According to HSE06, C22H26CuF6N6O2Si (P-1) has a calculated VBM–CBM gap of 3.4 eV.
According to r²SCAN + SOC, Ti2Au2In (P4/mbm) has a Ti orbital magnetic moment (spin quantization axis along c) of -0.010 μ_B.
At the HSE06 level, Ba3P2Se8 (P-3m1) shows an ε_inf of 5.67, an index of refraction (n) of 2.38, a double refraction of 0.014, a below-bandgap Fresnel reflectance of 0.167 and a high-frequency polarizability α_∞ of 54.7 Å³ per formula unit.
At the r²SCAN level, the yttrium indium oxide Y5In2O (Pnma) shows an enthalpy of formation of -1.1 eV atom⁻¹.
According to r²SCAN, L12 Ni3Sn has a bare intraband plasma frequency ħω_p of 1.82 eV, a lowest plasmon energy of 16.66 eV, a −Re(ε)/Im(ε) at a wavelength of 633 nm of 0.78, a solar energy absorption of an opaque layer of 33 %, a daylight transmittance of a 10 nm film of 29 % and a mean imaginary part of the interband dielectric function from 800 to 2500 nm of 71.
According to r²SCAN, HfGeSi (Cmcm) has an EFG V_zz (Hf) of -3.43 ×10²¹ V/m², a η of the EFG at Hf of 0.36, a Hf NQCC (absolute value) of 279 MHz, a max. NQR freq. (Hf) of 59.0 MHz, an EFG V_zz (Ge) of 15.4 ×10²¹ V/m² and a η of the EFG at Ge of 0.41.
At the HSE06 + SOC level, electrons in AgF (Pm-3m) shows a thermoelectric power (TEP) at 900 K with doping of 1e+18 per cubic centimetre of -500 μV/K, a thermoelectric power (TEP) at 900 K with doping of 1e+19 per cubic centimetre of -308 μV/K and a thermoelectric power (TEP) at 900 K with doping of 1e+20 per cubic centimetre of -131 μV/K.
At the r²SCAN level, C on O's site in amorphous HfSiO4 (mean over sites) (remark: the same calculation in HSE06 failed its lab check; a learned potential made the glass) shows a charge-state transition level (+2/+1) referenced to the VBM of 1.81 eV, a charge-state transition level (+1/0) referenced to the VBM of 2.33 eV, a charge-state transition level (0/-1) referenced to the VBM of 2.54 eV, a charge-state transition level (-1/-2) referenced to the VBM of 2.78 eV, a charge-state transition level (+1/-1) referenced to the VBM of 2.43 eV and a charge-state transition level (0/-2) referenced to the VBM of 2.66 eV.